Simulation summary

## Ru2VGa [Fm-3m]
PBE results
total magnetization: 0.00 μB per formula unit

## cubic Sr7Tc8O24 [Pm-3m]
r²SCAN results
total spin moment: 0.00 μB/formula unit

## orthorhombic CuW2O6 [Immm]
r²SCAN+rVV10 results
magnetic moment: 0.00 μB/formula unit

## orthorhombic Sc5Sb4Se [Immm]
r²SCAN results
total spin moment: 0.00 μB per formula unit

## monoclinic Mn2FeCoC4 [C2]
HSE06 results
remark: another spin order may be lower
net magnetic moment: 5.32 μB per formula unit

## orthorhombic Ba2PtCuP2 [Pmm2]
PBEsol results
magnetic moment: 0.00 μB/formula unit

## monoclinic AgSc5S8 [C2/m]
r²SCAN results
total spin moment: 0.00 μB per formula unit

## rhombohedral ScVCr2O6 [R3]
PBEsol results
remark: not the ground state
total spin moment per formula unit: 8.0 μB

## cubic Fe3PdC [Pm-3m]
MS-PBEl results
net moment per formula unit: 8.50 μB

## rhombohedral La4Ni2InB6 [R-3m]
PBEsol results
total spin moment: 0.00 μB per formula unit

## tetragonal Na2LiCuS2 [P4/nmm]
r²SCAN results
magnetic moment per formula unit: 0.00 μB

## tetragonal Ag8Al [I4/mmm]
r²SCAN results
total magnetic moment per formula unit: 0.00 μB

## LuO(NO3) [Aem2]
r²SCAN+D3 results
total magnetization: 0.00 μB per formula unit

## Sr2FeO2F2 [I4/mmm]
r²SCAN+rVV10 results
remark: another spin order may be lower
magnetic moment: 3.77 μB/formula unit

## monoclinic TmV3O9 [C2/c]
r²SCAN results
remark: 4f moments left out
net moment per formula unit: 0.00 μB

## V3WNi3Si5 [R3m]
PBEsol results
remark: another spin order may be lower
net moment per formula unit: 1.04 μB